Calculated properties

[DFT (r2SCAN)] Sr2RuNbO6 (I4/m), (110) surface, slab: large: hydrogen adsorption energy calculated with the r²SCAN functional = -0.543 eV
[DFT (r2SCAN)] Ti3NbAl2 (P-3m1): hydrogen adsorption energy calculated with the r²SCAN functional = -1.292 eV
[DFT (r2SCAN)] (001) WMo2GaSi5 surface (C2), slab: large: hydrogen adsorption energy calculated with the r²SCAN functional = -0.61 eV
[DFT (r2SCAN)] (011) orthorhombic PdGe surface: hydrogen adsorption energy calculated with the r²SCAN functional = -0.17 eV, OH adsorption energy (r2SCAN) = -0.40 eV, difference in adsorption energy (H minus OH) at the r2SCAN level = 0.23 eV
[DFT (r2SCAN)] (011) Co4GeAs3 surface (Pm), slab: large: hydrogen adsorption energy calculated with the r²SCAN functional = -0.30 eV, sulfur adsorption energy calculated with the r²SCAN functional = -1.02 eV, r2SCAN-calculated ΔΔE_ads(H − S) = 0.72 eV
[DFT (r2SCAN)] (130) Nb3AlC surface (Cmcm): hydrogen adsorption energy calculated with the r²SCAN functional = -1.35 eV